First-principles data

With HSE06 hybrid DFT, we obtain for Fe₂Co₃Ir₇ (space group Cmmm, orthorhombic) a formation energy of -0.12 eV per atom.
Calculations on a defect pair of a Ge vacancy and Si substituting for Ge in rutile GeO₂ with HSE06 hybrid DFT (remark: Si_Ge–v_Ge(+2) can rearrange into a lower defect; Si_Ge–v_Ge can rearrange into a lower defect; shallow levels aren't counted) yield a highest stable charge of 2 e.
Calculations on BiGa₂Al(BO₃)₄ (space group C2, monoclinic) with HSE06 hybrid DFT yield an electronic permittivity of 3.51, a refractive index of 1.87, a birefringence of 0.094, a reflectance below the gap of 0.093 and an electronic polarisability of 20.8 Å³ per formula unit.
Calculations on CaMgSb (space group I4/mmm, tetragonal) (uniaxial [001] strain of -3%) with r2SCAN meta-GGA yield a lattice constant a of 4.482 Å, a lattice constant c of 15.65 Å, a density of 3.932 g/cm³, a mean distance to the nearest neighbour of 3.081 Å, a shortest distance from Sb to its first shell of neighbours of 3.051 Å and a longest distance from Sb to its first shell of neighbours of 3.216 Å.
Calculations on BiCu₅S₄ (space group Pmmn, orthorhombic) with r2SCAN meta-GGA yield a theoretical band gap of 0.06 eV.
Calculations on Ca₂PdPtZn (space group Imm2, orthorhombic) with r2SCAN meta-GGA yield an interband ε2 (0.5 eV) of 31, an interband ε2 (0.75 eV) of 24, an interband ε2 (1 eV) of 24, an interband ε2 (1.25 eV) of 14, an interband ε2 (1.5 eV) of 12 and an interband ε2 (2 eV) of 10.
Calculations on MgZnSe2 (space group I-42d) with r2SCAN+rVV10 yield a nearest neighbours (Zn–Se) of 2.45 Å and a nearest neighbours (Mg–Se) of 2.56 Å.
Calculations on the (100) surface of CaPdPtGe2 (space group P4/nmm) (8.6 Å film) with DFT-LDA (remark: doubtful: it includes the strain energy of another functional's geometry) yield a surface energy of 1.25 J/m².
Calculations on Na₂NpSe₃ (space group C2/m, monoclinic) with r2SCAN+rVV10 yield a hole mass (along b) of 9.1 m_e, a hole mass (at 6° from [10−1]) of 11 m_e and a hole mass (at 6° from [101]) of 15 m_e.
Calculations on C4H11N9O8 (space group P-1) with r2SCAN+rVV10 yield an energy above hull of 342 meV/atom, a cohesive energy of 4.25 eV/atom and a density of 1.77 g/cm³.
Calculations on BaZnGe (space group P6̄m2, hexagonal) with r2SCAN meta-GGA yield a bulk modulus of 45 GPa.
With r2SCAN meta-GGA, we obtain for the (10-10) surface of Ca3Pd2Ga3Ge (space group P-62m) (18.8 Å film) a density of states within about 0.2 eV of the Fermi level of 0.338 states/eV per atom.
With r2SCAN+rVV10, we obtain for glassy Si–Y–Ca–O–N (23.2 at.% Si, 15.2 at.% Y, 3.8 at.% Ca, 27.1 at.% O and 30.6 at.% N) (remark: a learned potential made the glass; this method failed its lab check; its conductivities tend to be low) a Allen-Feldman thermal conductivity (600 K) of 0.949 W/(m K).
Calculations on YFe₂Co₂B (space group Cmm2, orthorhombic) with r2SCAN meta-GGA yield a volume of 12.8 Å³ per atom.
With DFT (PBEsol), we obtain for AgCuSc₂Se₄ (space group I4̄2m, tetragonal) (uniaxial [001] strain of +1.5%) a mean electronic relative permittivity of 8.369, a long-wavelength refractive index (mean over directions) of 2.893 and a lowest optical phonon at the zone centre (negative if imaginary) of 11.80 cm⁻¹.
With r2SCAN+rVV10, we obtain for the 119Sn Mössbauer spectrum of BaZnSn₂F₈ (space group P1̄, triclinic) an isomer shift against CaSnO3 or SnO2 (Sn) of 3.85 mm/s, a quadrupole splitting (Sn) of 1.60 mm/s, a field gradient Vzz (Sn) of -19.3 ×10²¹ V/m² and a field gradient's asymmetry (Sn) of 0.06.
Calculations on TmFe4B (space group P6/mmm) with r2SCAN meta-GGA yield a field gradient Vzz (B) of -0.69 ×10²¹ V/m², a field gradient's asymmetry (B) of 0.00, a quadrupole coupling size (B) of 0.678 MHz and a highest NQR line (B) of 0.339 MHz.
With r2SCAN meta-GGA, we obtain for ScAu8Ga2 (space group C2/m) an absorption of a small sphere in water (400 to 700 nm) of 14 μm²/μm³ and an absorption of a small sphere in water (700 to 1350 nm) of 3.2 μm²/μm³.
With r2SCAN meta-GGA, we obtain for LiAlSe2 (space group Fdd2) a volume of 23.1 Å³ per atom.
With r2SCAN meta-GGA, we obtain for AgAuIn4 (space group P4/mmm) a resistivity times mean free path along worst axis of 11.8 ×10⁻¹⁶ Ω m².
With r2SCAN+D3(BJ), we obtain for TiF₂Cl₂ (space group P2/c, monoclinic) (4.5 GPa) a lowest optical phonon at the zone centre (negative if imaginary) of 79.18 cm⁻¹.
Calculations on rhombohedral Sb with optB86b-vdW yield a theoretical band gap of 0.00 eV. Experiment gives Sb (amorphous) a band gap of 0.1 eV.
Calculations on a neutral Mg vacancy in ordered MgGe₀.₅Si₀.₅N₂ (space group Pmn2₁, orthorhombic) (magnesium-rich environment) with r2SCAN meta-GGA yield a formation energy of 6.47 eV.
Calculations on K₂MnSn₃O₈ (space group R3m, rhombohedral) with r2SCAN+U yield a sizes of spin moments (with spin-orbit coupling, Mn) of 4.17 μB.